When a Sb atom occupying a Te lattice site (SbTe) in Cl2Mg2Te (R-3m, No. 166) (substituted fraction x = 1/7) is calculated with rVV10 (remark: doubtful: the moment doesn't fit the electron count, so bands are partly filled on this k-mesh), the total spin moment per cell is 0.556 μ_B and the maximum site-projected spin moment is 0.123 μ_B.
We ran MN15-L on a N atom occupying a C lattice site (NC) (site 4 of 8) in C8Si7Ti (P3m1, No. 156) (N doping level: 12.5%) and found that its total spin moment per cell is 1 μ_B and its maximum site-projected spin moment is 0.266 μ_B.
We ran HISS on Fe substituting for Ga in Ti2GaC MAX phase (P63/mmc) (1 in 8) (remark: doubtful) and found that its total spin moment per cell is 1.654 μ_B.
We ran rVV10 on Mg substituting for Al (next to 4 P) in InAl3P3Sb (R3m) (1 in 12) (remark: doubtful: the moment doesn't fit the electron count, so bands are partly filled on this k-mesh) and found that its total spin moment per cell is 0.555 μ_B and its maximum site-projected spin moment is 0.060 μ_B.
When an Y atom occupying a La lattice site (YLa) (next to 4 Fe and 10 Sn) in intermetallic La3Fe2Sn7 (P2/m, No. 10) (substituted fraction x = 1/6) is calculated with HSE06 (remark: doubtful), the total spin moment per cell is 9.019 μ_B and the maximum site-projected spin moment is 2.678 μ_B.
When an As atom occupying a Te lattice site (AsTe) (site 2 of 3) in barium strontium telluride (Ba4SrTe5) (R-3m, No. 166) (substituted fraction x = 1/20) is calculated with r²SCAN+D4, the total spin moment per cell is 1 μ_B and the maximum site-projected spin moment is 0.643 μ_B.
We ran BEEF-vdW on an Ir atom occupying a Si lattice site (IrSi) (site 1 of 2) in O2Si (Ibam, No. 72) (Ir doping level: 16.7%) and found that its total spin moment per cell is 1 μ_B and its maximum site-projected spin moment is 0.615 μ_B.
We ran PBEsol on a Nb atom occupying a Cd lattice site (NbCd) in chalcopyrite As2CdGe (I-42d, No. 122) (substituted fraction x = 1/10) and found that its total spin moment per cell is 1.074 μ_B and its maximum site-projected spin moment is 0.517 μ_B.